First-principles data

Calculations on tetragonal Ba2SnO4(001) covered by MgCu2-type YNi2(110) with r2SCAN+rVV10 yield a minimum distance across the interface d_min of 2.18 Å and an interface dipole of 2.30 eV. Calculations on amorphous Ta89Al6Zr5 oxide with r2SCAN+rVV10 (remark: a learned potential made the glass) yield a mean Z*_Al of 3.46 e, a mean Z*_O of -2.45 e, a mean Z*_Ta of 6.11 e and a mean Z*_Zr of 5.68 e. With revTPSS, we obtain for antiferroelectric KCN a ΔHf of -0.3 eV atom⁻¹. When KCN (Fm-3m) is measured, the formation enthalpy is -113 kJ/mol (298 K). Calculations on a ZrGe/Ge(110) Schottky junction with r2SCAN with HSE06 band edges yield an electron barrier height of 0.638 eV and a hole barrier height of 0.0147 eV. With MACE-MPA-0 (machine-learned potential), we obtain for ordered RhAl0.5In0.5 in Fm-3m, cubic (1 + 1 superlattice) a Voigt–Reuss–Hill shear modulus of 60.71 GPa, a VRH-averaged elastic modulus E of 162.3 GPa, a Poisson's ratio (Voigt–Reuss–Hill average) of 0.337, a polycrystalline P-wave velocity of 5.121 km/s, a transverse elastic wave velocity in the polycrystal of 2.541 km/s and a θD from elastic constants of 341.6 K. Calculations on Ba4H4ICl3 in P4mm, tetragonal with r2SCAN+rVV10 shifted to the HSE06 gap yield a photon energy at which the direct absorption coefficient reaches 1 μm⁻¹ of 5.11 eV, a computed onset energy in excess of the band gap Eg of 0.97 eV, a photon energy at which the direct absorption coefficient reaches 10 μm⁻¹ of 5.46 eV, a direct optical absorption coefficient α at λ = 589 nm of 0.00 per μm and an ideal solar cell efficiency η (thickness L = 0.5 μm, direct absorption) of 0.0 %. Calculations on K3GaSb2 in Ibam, orthorhombic with r2SCAN+rVV10 yield an occupied Sb 5s band centre relative to the VBM of -8.16 eV, an antimony 5p occupation number per atom of 4.2 and an occupied Sb 5p band centre relative to the VBM of -1.17 eV. With r²SCAN, we obtain for ErBi2O4I in P4/mmm, tetragonal (at 600 K) a percentage ratio of third-order to harmonic forces under classical thermal sampling of 22, a 100 × τ_4ph⁻¹/τ_total⁻¹ for heat-carrying modes of 17 and a percentage of lattice thermal conductivity from wave-like tunnelling of 13.